{"compound": "CsTlTiTe3", "space_group": "C2/c", "method": "r2SCAN+rVV10", "unit cell volume [Å³]": 907.9, "number of formula units Z": 4}
{"compound": "monoclinic YGeCl5", "space_group": "C2/m", "method": "r2SCAN+D4", "unit cell volume [Å³]": 848.4, "number of formula units Z": 4}
{"compound": "tetragonal La2FeAlO6", "space_group": "P4/mmm", "method": "r²SCAN", "remark": "doubtful", "unit cell volume [Å³]": 114.3, "number of atoms in the cell": 10}
{"compound": "rhombohedral Ag3BiO3", "space_group": "R3c", "method": "MACE-MPA-0 (machine-learned potential)", "unit cell volume (hexagonal axes) [Å³]": 762.3, "number of formula units Z": 6}
{"compound": "trigonal MgB2Cl8", "space_group": "P-3m1", "method": "PBEsol+D3", "unit cell volume (11 atoms) [Å³]": 257.6}
{"compound": "triclinic Ag2Zn2AlGaSe6", "space_group": "P1", "method": "HSE06", "unit cell volume [Å³]": 292.7, "number of formula units Z": 1}
{"compound": "cubic Mg3NF3", "space_group": "Pm-3m", "method": "r²SCAN", "unit cell volume (Z = 1) [Å³]": 74.41}
{"compound": "BiMgO2Cl", "space_group": "P4mm", "method": "r2SCAN+rVV10", "unit cell volume (5 atoms) [Å³]": 88.85, "volume per atom [Å³]": 17.77}
{"compound": "rhombohedral EuMoCN", "space_group": "R3m", "method": "PBE", "unit cell volume (hexagonal axes, Z = 3) [Å³]": 151.0}
{"compound": "orthorhombic SnWO5", "space_group": "Pmc21", "method": "PET-OMAD-S (machine-learned potential)", "unit cell volume [Å³]": 221.5, "number of formula units Z": 2}
{"compound": "monoclinic KGaBr3", "space_group": "C2/m", "method": "PBEsol", "unit cell volume [Å³]": 688.3, "number of formula units Z": 4}
{"compound": "rhombohedral K2Mn3Br8", "space_group": "R-3m", "method": "r2SCAN+U+rVV10", "unit cell volume (hexagonal axes) [Å³]": 1214, "number of atoms in the cell": 39}
{"compound": "HfTaZnGa", "space_group": "I-4m2", "method": "HSE06", "unit cell volume (Z = 2) [Å³]": 136.4, "volume per atom [Å³]": 17.05}
{"compound": "monoclinic ordered Ta0.75Nb0.25C", "space_group": "C2/c", "method": "MACE-MPA-0 (machine-learned potential)", "unit cell volume [Å³]": 360.1, "number of atoms in the cell": 32}
{"compound": "tetragonal ZnO", "space_group": "I4/m", "method": "r²SCAN", "unit cell volume [Å³]": 225.8, "number of atoms in the cell": 16}
{"compound": "tetragonal HfNbRuZn", "space_group": "I4/mmm", "method": "MACE-MPA-0 (machine-learned potential)", "remark": "doubtful: it relaxed to a cell whose proportions differ from the given one's by over 8%", "unit cell volume [Å³]": 266.5, "number of atoms in the cell": 16, "volume per atom [Å³]": 16.65}
{"compound": "tetragonal Fe2Rh9Pd", "space_group": "P4/mmm", "method": "r²SCAN", "unit cell volume (Z = 1) [Å³]": 163.9, "volume per atom [Å³]": 13.66}
{"compound": "monoclinic Pb2Ti4O9ClF", "space_group": "Cm", "method": "r²SCAN", "unit cell volume [Å³]": 464.2, "number of formula units Z": 2}
{"compound": "hexagonal NaSc12Zr9S24", "space_group": "P-62m", "method": "r2SCAN+rVV10", "unit cell volume (46 atoms) [Å³]": 873.5, "volume per atom [Å³]": 18.99}
{"compound": "orthorhombic AlB3P4", "space_group": "Imm2", "method": "rev-vdW-DF2", "unit cell volume [Å³]": 526.3, "number of formula units Z": 4, "volume per atom [Å³]": 16.45}
{"compound": "Sr2PdH4", "space_group": "I4/mmm", "method": "LDA", "unit cell volume [Å³]": 192.2, "number of atoms in the cell": 14, "volume per atom [Å³]": 13.73}
{"compound": "Zn5HgTe6", "space_group": "P3m1", "method": "Stillinger-Weber (force field)", "unit cell volume (Z = 1) [Å³]": 350.5}
{"compound": "monoclinic Na2B8O13", "space_group": "P21/c", "method": "r²SCAN", "unit cell volume [Å³]": 961.4, "number of atoms in the cell": 92}
{"compound": "orthorhombic MnZn3SeTe3", "space_group": "Amm2", "method": "PBEsol", "unit cell volume (16 atoms) [Å³]": 429.2}